Computed values

crystal  space group  theory  result
hexagonal CuSb  P63/mmc  r²SCAN  resistivity times mean free path along worst axis 9.22 ×10⁻¹⁶ Ω m²
La2MgRh3Ga4  P-4m2  r²SCAN  resistivity times mean free path along worst axis 37.7 ×10⁻¹⁶ Ω m²
orthorhombic Ba2GaPd2  Fdd2  r²SCAN  resistivity times mean free path along worst axis 40.3 ×10⁻¹⁶ Ω m²
tetragonal As4MnNi3Sr2  P-4m2  r²SCAN  resistivity times mean free path along worst axis 51.1 ×10⁻¹⁶ Ω m²; spin polarisation of current 30 %